## La2O3 [R-3]
r2SCAN shifted to the HSE06 gap results
ordinary index no at 589 nm (E ⊥ c): 2.00
refractive index along the c axis at 589 nm: 1.94
measured: La2O3 (P-3m1): refractive index = 2.03 (at 589 nm, only one index listed); La2O3 (phase not stated): refractive index = 1.88 (at 525 nm, approximate, for 500-550 nm)

## orthorhombic W4Pd [#69]
PBEsol results
crystallographic density Dx: 18.13 g/cm3
avg. NN distance rNN: 2.706 Å
lattice parameter a: 3.203 Å
lattice parameter b: 4.364 Å
cell length c: 22.07 Å
mean distance between the tungsten site and the 14 closest atoms: 2.899 Å

## trigonal Pt2Ga3(01-11) [#164]
PET-MAD, on structures that it relaxed and DFT didn't results
remark: on (01−11), next to Pt
MLIP activation barrier Ea for H2 dissociation from the gas phase at MLIP-optimized geometries: 0.35 eV
transition-state energy ETS for dissociative adsorption of H2 (ML force field for both relaxation and energies): 0.35 eV
MLIP energy of adjacent coadsorbed H2 fragments (MLIP-relaxed structures): 0.11 eV

## AgGaSnTe4 [I-4]
r2SCAN and r2SCAN+rVV10 results
ωLO,max: 212 cm-1

## hexagonal Hf3CoPd2Zn3 [#189]
r²SCAN results
bare Drude plasma energy: 2.20 eV
smallest eigenvalue of the unscreened plasma frequency tensor: 1.65 eV
ħω of the lowest plasmon: 12.51 eV
solar-weighted absorptance of an optically thick sample: 46 %
daylight transmittance of a 10 nm film: 24 %
spectral width of the indefinite-permittivity range: 0.00 eV

## monoclinic AgSnF5 [#15]
r²SCAN results
remark: has imaginary modes; without LO-TO splitting
maximum zone-center phonon frequency (no LO-TO splitting): 607 cm-1

## cubic NaSrSnSe [#216]
r²SCAN results
volume: 31.5 Å³/atom

## cubic TbBe13 [#226]
r²SCAN results
second-order elastic constant C11: 305 GPa
second-order elastic constant C12: 18.6 GPa
second-order elastic constant C44: 126 GPa